Simulation summary

Crystal  Symmetry  System  Functional  Sommerfeld parameter γ [mJ/(mol K²)]
Ga<sub>3</sub>AuNi<sub>4</sub>  P4/mmm  -  PBEsol+DMFT  12.448
Co<sub>5</sub>Y<sub>2</sub>P<sub>2</sub>  P4/mmm  (001)-plane biaxial strain: +1.5%  PBEsol+DMFT  28.449
Heusler MgNi<sub>2</sub>Sb  -  -  PBEsol+DMFT  4.464
CuClI  C2/m  -  PBEsol+DMFT  2.499